Calculated properties

Calculations on YAgSe2 (P-3m1) with r2SCAN+D3(BJ)-ATM yield a conventional cell volume of 95.02 Å³ and a number of formula units Z of 1. Calculations on Li2SrGeO4 (I-42m) with hybrid DFT (HSE06) yield a unit cell volume (Z = 2) of 187.8 Å³. With r2SCAN+rVV10, we obtain for C8H18N3S3V (P2_1) a unit-cell volume (Z = 2) of 622.4 Å³. Calculations on fluorite-type Al2Cu with TM yield a conventional cell volume of 185.7 Å³ and a number of atoms in the cell of 12. With DFT (r2SCAN), we obtain for Sr2YF7 (P6_3/mmc) a conventional cell volume of 294.8 Å³ and a number of atoms in the cell of 20. With DFT (r2SCAN), we obtain for HfW6O12 (R-3) a unit cell volume (hexagonal axes, 57 atoms) of 707.9 Å³. With optPBE-vdW, we obtain for MoRu3Al2 (P4/mmm) a volume of the unit cell (Z = 1) of 84.60 Å³. With OFR2, we obtain for ordered Hf0.25Ti0.75 (P4/mmm) a volume of the unit cell of 72.87 Å³ and a number of atoms in the cell of 4. With SevenNet-0 (machine-learned potential), we obtain for Hf2VWNi2Si6 (Cm) (remark: doubtful: it relaxed to a cell whose proportions differ from the given one's by over 8%) a cell volume V (Z = 2) of 354.7 Å³. Calculations on Cr5Ga3 (I4/mcm) with DFT (r2SCAN) yield a unit cell volume of 466.6 Å³ and a number of atoms in the cell of 32. Calculations on PbB2GeO6 (R-3) with DFT-PBEsol yield a conventional cell volume (hexagonal axes) of 330.8 Å³ and a number of formula units Z of 3. Calculations on ZrCoZn (Imma) with DFT (r2SCAN) yield a volume of the unit cell of 177.1 Å³ and a number of atoms in the cell of 12.